DFT results

Formula & Symmetry & Method & Result \\
\hline
GaYBr & P-3m1 & r2SCAN+rVV10 & EFG Vzz (Y) 1.98 ×10²¹ V/m²; EFG asymmetry (Y) 0.00; EFG Vzz (Ga) -1.43 ×10²¹ V/m²; EFG asymmetry (Ga) 0.00; magnitude of e²qQ/h at the Ga site 5.91 MHz; max. NQR freq. (Ga) 2.96 MHz \\
RuVSrAs2 & I-4m2 & r2SCAN & EFG Vzz (Sr) -3.78 ×10²¹ V/m²; EFG asymmetry (Sr) 0.09; magnitude of e²qQ/h at the Sr site 27.9 MHz; max. NQR freq. (Sr) 4.64 MHz; EFG Vzz (V) 3.19 ×10²¹ V/m²; EFG asymmetry (V) 0.89 \\
RbGeClF2 & P21/m & r2SCAN+rVV10 & EFG Vzz (Rb) 2.59 ×10²¹ V/m²; EFG asymmetry (Rb) 0.24; magnitude of e²qQ/h at the Rb site 8.35 MHz; max. NQR freq. (Rb) 4.21 MHz; EFG Vzz (Ge) -17.4 ×10²¹ V/m²; EFG asymmetry (Ge) 0.27 \\
Tl2HgGeSe4 & I-42m & r2SCAN+rVV10 & EFG Vzz (Se) 26.4 ×10²¹ V/m²; EFG asymmetry (Se) 0.78 \\